SrCaSe2 (space group P4/nmm), interstitial Ca, in the growth that favours it most by r2SCAN+rVV10 with HSE06 band edges (remark: further charges may be stable) -> E_form (EF at midgap) 1.09 eV
Pr5Si2O17Se3F (space group #2), sulfur atom occupying a fluorine lattice site (SF), at the defect's most favorable μ limit by r2SCAN with HSE06 band edges (remark: further charges may be stable) -> E_form (EF at midgap) 4.75 eV
ordered Sc0.125Ga0.875N (space group #8), oxygen atom occupying a nitrogen lattice site (ON), 2a site at x = 0.76, y = 0, z = 0.65, growth conditions giving the lowest defect formation energy by r2SCAN with HSE06 band edges -> E_form (EF at midgap) 0.04 eV
SnPt2Ti2Si (space group #6), vacancy on the silicon sublattice (VSi), 1a site at x = 0.25, y = 0, z = 0.24, growth conditions giving the lowest defect formation energy by r2SCAN with HSE06 band edges (remark: further charges may be stable) -> E_form (EF at midgap) 3.04 eV
MoO3 (space group Pna21), interstitial Li, in the growth that favours it most by r2SCAN with HSE06 band edges -> E_form (EF at midgap) -0.52 eV
Al7Sr6O16F (space group #122), vacancy on the fluorine sublattice (VF), at the defect's most favorable μ limit by r2SCAN with HSE06 band edges (remark: further charges may be stable) -> E_form (EF at midgap) -2.30 eV
Ga2BaGe2O8 (space group #14), vacancy on the barium sublattice (VBa), at the defect's most favorable μ limit by r2SCAN with HSE06 band edges -> E_form (EF at midgap) 3.69 eV
InAsS3 (space group #36), interstitial sulfur (S(i)), at the defect's most favorable μ limit by r2SCAN+rVV10 with HSE06 band edges -> E_form (EF at midgap) 0.96 eV